Calculated properties

crystal & symmetry & method & energy above hull [meV/atom] & cohesive energy [eV/atom] & states at Fermi level [per eV per atom] & unenhanced Sommerfeld coefficient [mJ/(mol K²)] & density [g/cm³] & formation energy with spin-orbit coupling [eV/atom] \\
\hline
LaFe4Sn6 & I-42m & r²SCAN & 137 & 3.90 & 0.40 & 10.4 & 7.67 & -0.067 \\